DFT results

[DFT-PBEsol] Sc8AsP3Se4 [R-3m]: volume of the conventional unit cell (hexagonal axes, 48 atoms) = 918.2 Å³, volume per atom = 19.13 Å³
[rev-vdW-DF2] Ag2 Cl6 Re1 [R-3, No. 148]: conventional cell volume (hexagonal axes) = 614.4 Å³, number of formula units Z = 3, volume per atom = 22.76 Å³